Calculated properties

When Co₂IrPt₃ intermetallic [Cmmm, no. 65] is calculated with r2SCAN, the site moments (Ir) is 0.66 μB.

When NiTe₄O₁₂ [P1, no. 1] is calculated with r2SCAN+U, the site moments (Ni) is 1.67 μB.

When TaMn₂Ga₅ intermetallic [I4/mmm, no. 139] is calculated with r2SCAN, the site moments (Mn) is 3.16 μB.

When La3ScGa2 [Ibam] is calculated with r2SCAN, the site moments (Sc) is 0.38 μB and the site moments (Ga) is -0.07 μB.

When SrNiHfS3 [P21/m] is calculated with r2SCAN, the site moments (Ni) is 0.09 μB.

We ran r2SCAN on Co₂Pd₉Cu intermetallic [P4/mmm, no. 123] and found that its site moments (Co) is 2.34 μB.

We ran r2SCAN on ZrMnRh₂ intermetallic [Fm3̄m, no. 225] and found that its site moments (Zr) is -0.03 μB, its site moments (Mn) is 4.12 μB and its site moments (Rh) is 0.40 μB.

We ran r2SCAN+rVV10 on the potassium actinium plutonium sulfide K₃AcPu₂S₆ [C2/m, no. 12] and found that its site moments (Pu) is 4.75 μB.

We ran r2SCAN on Y12Fe6Ge [Im-3] and found that its site moments (Y) is -0.14 μB, its site moments (Fe) is 2.24 μB and its site moments (Ge) is 0.03 μB.

When TiMnPd₁₄ intermetallic [P4/mmm, no. 123] is calculated with r2SCAN, the site moments (Ti) is -0.14 μB and the site moments (Mn) is 4.16 μB.

We ran r2SCAN+U on FeGdPoO₆ [P3̄1c, no. 163] and found that its site moments (Gd) is 6.89 μB, its site moments (Fe) is 4.02 μB and its site moments (O) is 0.10 μB.

When the manganese thorium nitride MnTh₃N₆ [Cmc2₁, no. 36] is calculated with r2SCAN, the site moments (Mn) is 0.90 μB.

When the rubidium cerium plutonium selenide Rb₄Ce₃PuSe₈ [R3̄m, no. 166] is calculated with r2SCAN+rVV10, the site moments (Pu) is 4.84 μB.

We ran r2SCAN on FeNi₂ intermetallic [C2/m, no. 12] and found that its site moments (Fe) is 3.03 μB.

We ran r2SCAN on Ni₄Pd₄Cu₅ intermetallic [I4/m, no. 87] and found that its site moments (Ni) is 0.86 μB and its site moments (Pd) is 0.11 μB.

When La₄AgZn intermetallic [P4/mmm, no. 123] is calculated with r2SCAN, the site moments (Ag) is -0.03 μB and the site moments (Zn) is -0.07 μB.